{"compound": "AlSeI", "space_group": "Pca21", "method": "r²SCAN+rVV10", "hole density of states mass [m_e]": 5.1, "effective density of valence states at 300 K [per cm³]": 2.9e+20, "distance to the next valence band [eV]": 0.00}
{"compound": "ZnGeF4", "space_group": "#2", "method": "r²SCAN+rVV10", "hole density of states mass [m_e]": 3.7, "effective density of valence states at 300 K [per cm³]": 1.8e+20, "distance to the next valence band [eV]": 0.78}
{"compound": "Bi2MoO4(TeO3)2", "space_group": "#15", "method": "r²SCAN+rVV10", "hole density of states mass [m_e]": 2.2, "effective density of valence states at 300 K [per cm³]": 7.9e+19, "distance to the next valence band [eV]": 0.10}
{"compound": "TlMnBr6", "space_group": "#12", "method": "r²SCAN+U+rVV10", "hole density of states mass [m_e]": 4.5, "effective density of valence states at 300 K [per cm³]": 2.4e+20, "distance to the next valence band of its spin [eV]": 0.01}